First-principles data

compound & symmetry & system & functional & remark & result \\
\hline
Y2MgZn3 & P-3m1 & - & r²SCAN & - & enthalpy of formation -0.35 eV per atom \\
ordered In₀.₇₅Ga₀.₂₅As & Pmm2 & neutral Ga vacancy, 32-atom cell & r²SCAN & - & average nearest-neighbor outward relaxation at the defect site -0.167 Å; maximum host-atom displacement Δr_max 0.233 Å \\
ordered W₀.₅Mo₀.₅S₀.₅Se₁.₅ & P3m1 & - & PBEsol+DMFT & - & calculated VBM–CBM gap 0.67 eV \\
Zr₂InC MAX phase (101̄1) surface & P6₃/mmc & terminated by In over Zr and C & r²SCAN & - & WF 3.77 eV \\
ordered Cu₂Hg₀.₆Zn₀.₄SnS₄ (1 1 4̄) surface & C2 & terminated by Hg₃Zn₂Sn₅S₁₀ over Cu₁₀S₁₀, from the bulk band edges & r²SCAN & - & E_vac − E_VBM 5.20 eV \\
EuTeO₄ & P2 & - & r²SCAN & - & ρλ along the worst axis 464 ×10⁻¹⁶ Ω m²; current spin polarization 100 % \\
PaPuO₄ & I4₁/amd & - & r2SCAN+U & - & Bader partial charge averaged over Pa sites 2.95 e; Bader partial charge averaged over Pu sites 2.19 e; Bader partial charge averaged over O sites -1.28 e \\
HfTaC2 & P4/mmm & (001) surface, ending in TaC over HfC & r²SCAN & - & WF 3.56 eV \\
junction between CaHfO₃ and Bi₀.₅La₀.₅ScO₃, (001) orientation, at the in-plane lattice constant of CaZr₀.₇₅Hf₀.₂₅O₃ & - & - & a dielectric-dependent hybrid+SOC & this method failed a lab check: barrier for electrons & CBM of Bi0.5La0.5ScO3 relative to CaHfO3 -1.564 eV \\
Sc₂Co₁₂As₇ & P6̄ & - & r²SCAN & - & ωp 1.47 eV; Fermi velocity vF (rms) 1.67 ×10⁵ m/s; ρλ 42.6 ×10⁻¹⁶ Ω m²; ħω_p,min 1.39 eV; largest intraband plasma frequency 1.61 eV; ρλ product along the best axis 34.4 ×10⁻¹⁶ Ω m² \\
ordered Cs₀.₅K₁.₅CdPb & Pm & - & r²SCAN & - & volume 41.3 Å3/atom \\
Li₂O (111) on TiCoSb (110) & - & - & r2SCAN+rVV10 with HSE06 band edges & - & VBM of Li₂O relative to TiCoSb -2.82 eV; CBM of Li₂O relative to TiCoSb 2.45 eV \\
GaN & - & F–O complex (Fᵢ–O_N) & HSE & O_N–F_i(+2) can rearrange into a lower defect & metastable charge-state transition level (+2/+1) referenced to the VBM 0.22 eV; metastable charge-state transition level (+2/+1) under the CBM 2.98 eV \\
Pd8CuAu3 & P1 & - & r²SCAN & - & Fermi-level density of states g(EF) in the presence of SOC 1.15 per eV per atom \\
Ca4MgSe5 & R-3m & holes & r2SCAN+SOC & - & Seebeck coefficient (1e+18 cm⁻³ doping, 300 K) 472 uV/K; Seebeck coefficient (1e+19 cm⁻³ doping, 300 K) 282 uV/K; Seebeck coefficient (1e+20 cm⁻³ doping, 300 K) 121 uV/K; Seebeck coefficient (1e+21 cm⁻³ doping, 300 K) 35 uV/K \\
cubic CaF₂ & - & Ca self-interstitial & r2SCAN with HSE06 band edges & - & charge-state transition level (+2/+1) referenced to the VBM 8.08 eV; charge-state transition level (+2/+1) under the CBM 1.37 eV; charge-state transition level (+1/0) referenced to the VBM 8.91 eV; charge-state transition level (+1/0) under the CBM 0.54 eV \\
CaLa₃VO₈ & Cmcm & - & r²SCAN & has imaginary modes; without LO-TO splitting & maximum zone-center phonon frequency (no LO-TO splitting) 856 cm⁻¹ \\
MgPt₃O₆ & Cmmm & H at an interstitial site, in equilibrium with the phases into which the crystal would decompose & r2SCAN with HSE06 band edges & - & formation energy at the VBM for charge state +1 0.65 eV; formation energy at the VBM for charge state 0 1.85 eV \\
ScHf₂N & P3̄m1 & oxygen dissolved at low concentration & r²SCAN & - & enthalpy of solution of O substituting for N -6.68 eV; heat of solution of oxygen on the nitrogen sublattice at the solubility limit 0.33 eV; volume change per O atom substituting for N -1.8 Å³ \\
MgAu₅Zn & P4/mmm & - & r²SCAN & - & D(EF) 0.32 per eV per atom \\
KYSiS₄ & P2₁ & - & r²SCAN & - & bulk/shear modulus ratio 1.66; longitudinal elastic wave velocity (vl) 4.26 km s⁻¹; shear sound velocity 2.46 km s⁻¹; average sound velocity 2.73 km s⁻¹; TD 279 K; κL,min 0.60 W/(m K) \\
LiAg₂Al & Fm3̄m & - & r²SCAN & - & D(EF) 0.26 per eV per atom \\
Y₃Pd₂ & R3̄ & elements: metals & r²SCAN & another defect is cheaper & lowest E_f (antisite pair) 1.65 eV \\
LiHgPdF₆ & P4₂nm & - & r²SCAN & - & calculated VBM–CBM gap 0.67 eV \\
BaAs₂Te₂Se₆ & P1̄ & - & r2SCAN+rVV10 & - & C45 -4.2 GPa; C46 3.9 GPa; C56 0.6 GPa \\
SrZn₃Ga (1 0 1) surface & I4mm & - & r²SCAN & - & surface energy σ 1.01 J/m² \\
Ga₇P₂Sb₅ & R3m & - & r²SCAN & metallic, and in good metals electrons carry most of the heat; the lattice part leaves out scattering by electrons, so may be too high & lowest optical phonon frequency at Γ (imaginary shown as negative) 30.50 cm⁻¹; average lattice thermal conductivity at 300 K 17.19 W/(m K); lattice thermal conductivity perpendicular to the c axis at 300 K 18.91 W/(m K); lattice thermal conductivity parallel to c (300 K) 13.76 W/(m K); directionally averaged lattice thermal conductivity at 300 K without isotope scattering 17.54 W/(m K) \\
LiBSe₃ & P1̄ & - & r2SCAN+SOC & - & magnitude of the valence-band spin splitting 0.00 meV; α (VB spin splitting) 0.00 eV Å; SOC-induced conduction-band spin splitting 0.00 meV; conduction band spin splitting parameter αc 0.00 eV Å \\
scheelite-type PrAsO₄ & - & - & r²SCAN & - & electron band mass 0.91 m_e \\
Na₂Mn(CO₃)(PO₄) & P2₁/m & - & HSE & - & maximum absolute site-projected moment within Mn spheres 3.41 Bohr magnetons \\
BaSrAgBi & F4̄3m & at 2 GPa & LC-ωPBE+SOC & - & volume 32.7 Å3/atom \\
Bi & Pnma & - & r2SCAN+rVV10 & - & enthalpy of formation 0.05 eV per atom \\